First-principles data

1. Y2Ni4In3 [P-3m1]: GGA-PBEsol mean atomic volume 17.3 Å^3/atom